First-principles data

| formula | symmetry | system | functional | remark | result |
|---|---|---|---|---|---|
| CdInAsS | R3m | - | r2SCAN+rVV10 and r2SCAN | signs depend on the cell's orientation | piezoelectric stress coefficient (e15) 0.07 C/m²; piezoelectric stress coefficient (e22) 0.09 C/m²; piezoelectric stress coefficient (e31) 0.01 C/m²; piezoelectric stress coefficient (e33) -0.24 C/m² |
| rhombohedral K4HoAc3S8 | R-3m | - | r2SCAN+rVV10 | - | formation energy -2.17 eV/atom |
| SrNbH5 | Pnnm | - | r2SCAN shifted to the HSE06 gap | - | electronic permittivity 26.3; refractive index at 589 nm 2.32; birefringence at 589 nm 0.518; onset of direct absorption at 1 per μm 0.45 eV; theoretical onset above band gap 0.12 eV; onset of direct absorption at 10 per μm 0.49 eV |
| orthorhombic Sr6Au5Sb | Immm | - | DFT (r2SCAN) | - | mean Bader charge (Sr) 1.37 e; mean Bader charge (Au) -1.31 e; mean Bader charge (Sb) -1.65 e |
| monoclinic C11H14O3S2 | P21 | - | r2SCAN+rVV10 | - | energy above hull 166 meV/atom; cohesive energy 4.65 eV/atom; density 1.47 g/cm³ |
| monoclinic MnHfSe4 | P2/m | - | r2SCAN+rVV10 | without LO-TO splitting | highest zone-center phonon frequency 271 cm-1 |
| monoclinic Sr3Au2P4 | C2/m | - | DFT (r2SCAN) | elastically unstable | elastic constant (C46) 22.5 GPa |
| trigonal ZrWS2Te2 | P3m1 | at 6 GPa | rev-vdW-DF2 | - | volume 21.6 Å³/atom |